Calculated properties

Calculations on tetragonal Sc4GaN5 (space group I-4) with DFT (PBEsol) yield a volume of the unit cell of 272.2 Å³ and a number of formula units Z of 2.